Calculated properties

SbGa2NAs2 (space group Imm2) / PET-MAD-S 1.6 (machine-learned potential) (remark: doubtful: it relaxed to a cell whose proportions differ from the given one's by over 8%) / cell volume (Z = 2): 248.4 Å³ / volume per atom: 20.70 Å³
V3(PO4)2 (space group P4_332) / r2SCAN+U / cell volume (52 atoms): 540.8 Å³ / volume per atom: 10.40 Å³
Cu4In3Sn3Sb2 (space group Cm) / PBEsol / cell volume (24 atoms): 516.1 Å³
Ra4AcThMo2O12 (space group P2/m) / HSE06 / cell volume: 332.0 Å³ / number of formula units Z: 1
Ti4Zn (space group I4/mmm) / PET-MAD-S 1.6 (machine-learned potential) (remark: doubtful: it relaxed to a cell whose proportions differ from the given one's by over 8%) / cell volume (10 atoms): 166.3 Å³
HfZrTiNi3PdAs4 (space group Pm) / r²SCAN / cell volume: 174.9 Å³ / number of atoms in the cell: 11
Nb6AlGa (space group P-4m2) / r²SCAN / cell volume: 276.3 Å³ / number of formula units Z: 2
Rb2Ag3In (space group Pmma) / r²SCAN / cell volume (Z = 2): 360.6 Å³
Gd2Mg2O5 (space group Cmcm) / r²SCAN / cell volume: 446.4 Å³ / number of formula units Z: 4
SrCa5Zn6 (space group Cmmm) / PET-OMat-S (machine-learned potential) / cell volume (Z = 2): 621.3 Å³
GdRhBi (space group Pnma) / r²SCAN / cell volume: 273.6 Å³ / number of formula units Z: 4 / volume per atom: 22.80 Å³
Al2B (space group P-3m1) / PET-OMat-S (machine-learned potential) / cell volume (Z = 2): 76.95 Å³ / volume per atom: 12.83 Å³
ordered LiTa0.5Nb0.5O3 (space group P4/m) / PBE / cell volume (10 atoms): 115.4 Å³
TaIrGe (space group P-43m) / r²SCAN / cell volume (Z = 4): 224.6 Å³ / volume per atom: 18.72 Å³
HfTi3Ir4SnSb3 (space group P-43m) / r²SCAN / cell volume (12 atoms): 237.0 Å³ / volume per atom: 19.75 Å³
LuH2S2Cl (space group P2_1/m) / HSE06 / cell volume (Z = 2): 225.8 Å³
Zr4Mn (space group I4/m) / r²SCAN / cell volume: 211.3 Å³ / number of formula units Z: 2
Pb2SnS3 (space group Amm2) / rev-vdW-DF2 / cell volume: 608.4 Å³ / number of formula units Z: 4
Rb2ZrBr5I (space group I4mm) / PBEsol / cell volume: 628.1 Å³ / number of formula units Z: 2
Cs2LiYSb2 (space group P4_2/nmc) / r²SCAN / cell volume: 468.6 Å³ / number of formula units Z: 2 / volume per atom: 39.05 Å³
Ta2Nb2Ru (space group I4/mmm) / r²SCAN / cell volume (10 atoms): 169.8 Å³
CdSb2O6 (space group P-31m) / r2SCAN+rVV10 / cell volume: 114.2 Å³ / number of atoms in the cell: 9 / volume per atom: 12.69 Å³
Ti3GaC2 MAX phase / r²SCAN / cell volume: 149.8 Å³ / number of formula units Z: 2
PtNiSi2 (space group Pmn2_1) / PBE / cell volume: 111.1 Å³ / number of atoms in the cell: 8